A H_i center in cesium hexafluoroantimonate (CsSbF6) (space group R-3) was studied in r²SCAN with HSE06 band edges (remark: further charges may be stable), where its transition level ε(0/+1) measured from the VBM equals 5.56 eV, its donor ionization energy (0/+1) equals 2.29 eV, its acceptor ionization energy (-1/0) equals 5.89 eV and its transition level ε(-1/0) measured down from the CBM equals 1.96 eV.
A F_S center in Zn2SeS (space group P-4m2) was studied in HSE, where its transition level ε(-1/+1) measured from the VBM equals 2.22 eV and its transition level ε(-1/+1) measured down from the CBM equals 0.54 eV.